Calculated properties

[r²SCAN+rVV10] KCuPaTe3 [Cmcm]: magnitude of e²qQ/h at the Cu site = 1.36 MHz, highest NQR transition frequency for Cu = 0.689 MHz
[r²SCAN+SOC] Mg2Cd2HgTe5 [R3m], -3.6% biaxial strain in the (0001) plane: computed direct gap Eg,dir = 0.724 eV
[DFT (r2SCAN)] Al2AgY6 [Immm]: elastic stiffness C44 = 24.5 GPa, elastic stiffness C55 = 30.6 GPa, elastic stiffness C66 = 43.8 GPa
[r²SCAN+rVV10] C18H18Cl2F4N2Pd [P-1]: bulk/shear modulus ratio = 3.27, longitudinal sound velocity = 3.16 km s⁻¹, S-wave velocity VS = 1.47 km s⁻¹, mean sound speed = 1.66 km s⁻¹, θ_Debye = 227 K, κ_min = 0.72 W/mK
[DFT (r2SCAN)] Pd2Ge [Pnma]: K0 = 163 GPa
[r²SCAN+rVV10] HgGeSe [C2/m]: reflectance (λ = 450 nm) = 43 %, reflectance (λ = 550 nm) = 43 %, reflectance (λ = 633 nm) = 41 %, reflectance (λ = 650 nm) = 40 %
[r²SCAN+rVV10] NbMnSe4 [P2/m]: log-log slope of magnetic moment versus volume = 0.65, bulk modulus under hydrostatic loading = 30.8 GPa
[HSEsol] Mg8TiSn7As16 [I-4]: calculated density = 4.41 g/cm^3, E_hull (compound itself excluded from the hull) = 47 meV/atom
[DFT (r2SCAN)] IrCo2Hf2 [P4/mbm]: ΔHf = -0.4 eV per atom
[hybrid DFT (HSE06)] SnHgS2 [P-3m1], (10-10) surface, 12.6 Å film: VBM depth below vacuum = 5.5 eV
[r²SCAN+rVV10] TiTe2(0001) (P-3m1)/MgAl2Se4(0001) (R-3m) stack: shortest distance across the interface = 4.02 Å, interfacial dipole energy = 0.164 eV
[DFT (r2SCAN)] Cs2TlMg2Br7 [I4/mmm]: r2SCAN Eg w/o SOC = 4.10 eV